Calculated properties

Formula	Symmetry	Functional	Unit-cell volume [Å³]	Number of atoms in the cell	Volume per atom [Å³]
CsAuC2	P4/mmm	r²SCAN+rVV10+SOC	114.6	4	28.64